DFT results

Task: estimate the r²SCAN result for Al₂Sb₃F₁₅ (P31m).
Answer: total spin moment 0.00 μB per formula unit

Q: What does r²SCAN give for Tl₂Ag₂SiS₄ (Ibam)?
A: The total magnetic moment per formula unit is 0.00 μB.

Task: estimate the vdW-DF-cx result for alpha-MnAs (P6₃/mmc) (remark: in its own antiferromagnetic order).
Answer: net magnetic moment 0.00 μB per formula unit

Q: What does r²SCAN give for Gd₁₁YAl₂₀O₄₈ (F222) (remark: the magnetic order is undecided)?
A: The net moment per formula unit is 7.00 μB.